{"formula": "Sr2CN2F2", "sg": "P-3m1, trigonal", "xc": "HSE06+BSE", "Eb^exc of the direct-exciton ground state [eV]": 1.322, "real part of the complex refractive index at 589 nm with excitonic effects": 1.682}
{"formula": "scandium tantalate", "sg": "P21212, orthorhombic", "xc": "HSE06+BSE", "Eb^exc of the direct-exciton ground state [eV]": 0.449, "real part of the complex refractive index at 589 nm with excitonic effects": 2.313}
{"formula": "MgSi2O5", "sg": "Cmcm, orthorhombic", "xc": "HSE06+BSE", "Eb^exc of the direct-exciton ground state [eV]": 0.851, "photon energy of the first optically allowed exciton resonance [eV]": 6.013, "real part of the complex refractive index at 589 nm with excitonic effects": 1.788}
{"formula": "AlB4N5", "sg": "I-4m2, tetragonal", "case": "-1.5% biaxial strain parallel to (100)", "xc": "HSE06+BSE", "Eb^exc of the direct-exciton ground state [eV]": 0.380, "real part of the complex refractive index at 589 nm with excitonic effects": 2.143}
{"formula": "Na3H2At", "sg": "I4/mmm", "xc": "HSE06+BSE", "Eb^exc of the direct-exciton ground state [eV]": 0.637, "photon energy of the first optically allowed exciton resonance [eV]": 3.871, "real part of the complex refractive index at 589 nm with excitonic effects": 2.250}
{"formula": "NbYSrBaO6", "sg": "I-4, tetragonal", "xc": "HSE06+BSE", "Eb^exc of the direct-exciton ground state [eV]": 0.919, "photon energy of the first optically allowed exciton resonance [eV]": 4.244, "real part of the complex refractive index at 589 nm with excitonic effects": 2.155}
{"formula": "MgH4O2I2", "sg": "C2/m", "xc": "HSE06+BSE", "Eb^exc of the direct-exciton ground state [eV]": 0.559, "photon energy of the first optically allowed exciton resonance [eV]": 4.576, "real part of the complex refractive index at 589 nm with excitonic effects": 1.899}
{"formula": "boron nitride", "sg": "P-6m2, hexagonal", "case": "at 3 GPa", "xc": "HSE06+BSE", "Eb^exc of the direct-exciton ground state [eV]": 0.511, "photon energy of the first optically allowed exciton resonance [eV]": 5.149, "real part of the complex refractive index at 589 nm with excitonic effects": 2.229, "experiment": "BN (cubic, F-43m) at ambient pressure: refractive index = 2.12; BN (hexagonal, P63/mmc) at ambient pressure: exciton binding energy = 150 meV, or 0.15 eV (approximate)"}